At the DFT-r2SCAN level, CaB6O10 [P21/c] shows a hole effective mass along a direction 2° from [10−1] of 7.1 m0, a hole effective mass along a direction 3° from [101] of 17 m0 and an effective hole mass parallel to b of 28 m0. At the DFT-HSE06 level, C6H5N5 [Cc] shows a calculated E_g of 4.12 eV. According to DFT-r2SCAN, MgAg4Zn4 [I4/mmm] has a DOS(E_F) of 0.25 per eV per atom. According to r2SCAN+U, BaMo2(P2O7)2 [C2/c] (600 K) has a median free path ℓ of the phonons that carry heat of 3.4 nm, a median heat-carrier speed of 2.5 km/s and a median lifetime of heat-carrying phonons of 1.3 ps. At the DFT-r2SCAN level, Ag2Zn4Al [R-3m] shows a PDOS(E_F) of silver 4d orbitals per eV per atom of Ag of 0.037, a PDOS(E_F) of zinc 3d orbitals per eV per atom of Zn of 0.009 and a PDOS(E_F) of aluminum 3p orbitals per eV per atom of Al of 0.31. At the HSE06 + SOC level, conduction electrons in BiPO4 [P21/m] shows a Seebeck coefficient S at T = 900 K and doping concentration 1e+18 cm⁻³ of -793 μV/K, a Seebeck coefficient S at T = 900 K and doping concentration 1e+19 cm⁻³ of -594 μV/K, a Seebeck coefficient S at T = 900 K and doping concentration 1e+20 cm⁻³ of -396 μV/K and a Seebeck coefficient S at T = 900 K and doping concentration 1e+21 cm⁻³ of -200 μV/K. At the r2SCAN+rVV10 with HSE06 band edges level, the point defect Va(Te) in Sb2OTe2 [C2/m] (4i Wyckoff site with reduced coordinates (0.35, 0, 0.41)) (remark: further charges may be stable) shows an ε(2+/1+) − E_v of 0.07 eV and an E_c − ε(2+/1+) of 0.34 eV. According to DFT (LDA), ordered MnCo2Si0.5Ge0.5 [P4/nmm] (superlattice with 2/2 periodicity) has a bulk modulus of 255 GPa. At the DFT-HSE06 level, a neutral Al-on-In antisite (site 4 of 4) in In4AlPSb4 [Cm] (30-atom cell, from the pure elements) (remark: doubtful: it includes the strain energy of another functional's geometry) shows an E_form of -0.14 eV. According to r2SCAN+rVV10, KNa2GdBr6 [R3] has a spin splitting between the valence band edges of 0.10 eV and a conduction band edge splitting ΔE_c between spin channels of 1.17 eV. At the DFT-r2SCAN level, Ti3NiIr2Zn2Al [Amm2] (remark: metallic, and in good metals electrons carry most of the heat) shows a Pugh's ratio B/G of 2.54, a P-wave velocity V_P of 5.31 km/s, a v_t of 2.70 km/s, a v_m of 3.02 km/s, a characteristic Debye temperature Θ of 370 K and an amorphous limit of the lattice thermal conductivity of 1.0 W/m·K. According to DFT-r2SCAN, InNbO3 [R3m] has an average volume per atom of 13.7 A^3/atom. According to r2SCAN+rVV10, TlSnSbBr6 [P42nm] has an electric field gradient V_zz at Tl of 3.18 ×10²¹ V/m², a η of the EFG at Tl of 0.37, an electric field gradient V_zz at Sn of -1.63 ×10²¹ V/m², a η of the EFG at Sn of 0.34, an electric field gradient V_zz at Sb of -4.35 ×10²¹ V/m² and a η of the EFG at Sb of 0.48. At the DFT-r2SCAN level, Ca2MnGaSe5 [Cmc21] shows a calculated VBM-to-CBM gap of the insulating spin channel of 1.70 eV. At the r2SCAN+rVV10 with HSE06 band edges level, I-42d CdGeAs2(100) on P-42m AgIn5Se8(001) shows a band offset VBM(film) − VBM(substrate) of 1.60 eV and a band offset CBM(film) − CBM(substrate) of 0.88 eV. According to r2SCAN+U shifted to the HSE06 gap, KNiAsO4 [R-3] has a zero-frequency electronic refractive index of 1.70, a high-frequency relative permittivity of 2.89, a n at 589 nm of 1.73, a double refraction at long wavelengths of 0.014, a Δn at 589 nm of 0.016 and an Abbe number of 42. According to DFT-r2SCAN, MnCo6Al5 [Cmmm] has a magnetic moment of 0.00 μB per atom. According to DFT-PBEsol, hcp Ba [P63/mmc] (started as hcp) (remark: without LO-TO splitting) has an ω_max(Γ) of 76 cm^-1. According to r2SCAN+rVV10, MgCd2Br6 [C2/m] has a valence-band hole effective mass at an angle of 13° to a of 1.2 m0, a hole effective mass m_h* at 13° from the (001) normal of 2.0 m0 and an effective hole mass parallel to b of 2.0 m0. According to r2SCAN with HSE06 band edges, the point defect Va(Li) in Li8Nb2O9 [P-1] (2i Wyckoff site with reduced coordinates (0.45, 0.12, 0.26)) has an emission bandwidth at 300 K for electron capture by a center of charge 0 of 0.83 eV. According to SevenNet-0 (machine-learned potential), SrCuIn2Sn [I4mm] has a Hill-averaged shear modulus G_H of 7.51 GPa, a Young's modulus (Voigt–Reuss–Hill average) of 21.27 GPa, a C11 of 55.92 GPa, a C12 of 31.60 GPa, a C13 of 37.21 GPa and a C33 of 52.01 GPa. At the DFT-r2SCAN level, LaMgSi2 [I41/amd] shows an elastic shear modulus of 57.8 GPa, an E of 138 GPa, a Poisson ratio (ν) of 0.19, a theoretical density of 4.21 g/cm³, a bulk modulus B of 74.3 GPa and a universal elastic anisotropy index of 0.07. At the DFT-r2SCAN level, LaPtGa6 [P4/mmm] shows a wavelength of the dip in reflectivity of 670 nm and a reflectance R(λ_dip) of 54 %. According to DFT-r2SCAN, CsNdO2 [P63/mmc] (300 K) has an a-axis lattice thermal conductivity of a single 100 nm grain of 4.9 W/m·K, a κ_L ∥ b (within one 100 nm grain) of 4.9 W/m·K and a single-grain lattice thermal conductivity κ_l (c axis, 100 nm grain) of 2.6 W/m·K. At the DFT-HSE06 level, the Mg(Ga)-As(Ga) associate in zinc-blende GaAs [F-43m] shows a net spin moment at charge +1 of 0 Bohr magnetons, a net spin moment at charge 0 of 1 Bohr magnetons and a net spin moment at charge -1 of 0 Bohr magnetons. At the r2SCAN+rVV10 level, TiSi(110) [Pnma] with a Ni3S2(21-31) [R32] overlayer shows an interfacial work of separation of 1.85 J/m^2, a smallest cross-interface atomic separation of 2.19 Å and an interfacial contact potential of 1.22 eV. According to DFT-r2SCAN, GaVO4 [Pnc2] has an electric field gradient V_zz at Ga of -1.25 ×10²¹ V/m², a η of the EFG at Ga of 0.47, a magnitude of the Ga quadrupole coupling constant of 5.17 MHz, a highest-frequency Ga NQR line of 2.68 MHz, an electric field gradient V_zz at V of -6.42 ×10²¹ V/m² and a η of the EFG at V of 0.99. At the DFT-r2SCAN level, Ir9In5B4 [P-62m] shows an elastic constant C11 of 342 GPa, an elastic constant C12 of 153 GPa, an elastic constant C13 of 109 GPa, an elastic constant C33 of 343 GPa and an elastic constant C44 of 65.8 GPa. According to DFT-r2SCAN, MoNiP [P-62m] has an elastic shear modulus of 101 GPa and an E of 267 GPa. At the r2SCAN+rVV10 level, Si46H27C14N13 glass (2.032 g/cc) (remark: a learned potential made the glass; this method failed its lab check; its conductivities tend to be low) shows a thermal conductivity (Allen-Feldman, 300 K) of 0.577 W/m·K and an α(300 K) of 0.342 mm²/s. At the r2SCAN+U level, LiUO3 [R3c] shows a mean Li Bader volume of 3.3 Å3, a mean U Bader volume of 15.4 Å3 and a mean O Bader volume of 15.1 Å3. According to r2SCAN shifted to the HSE06 gap, Sr3Cu2O4F2 [I4/mmm] has a zero-frequency electronic refractive index of 2.09, a high-frequency relative permittivity of 4.35, a n at 589 nm of 2.24, a double refraction at long wavelengths of 0.470, a Δn at 589 nm of 0.652 and an Abbe number of 7.7.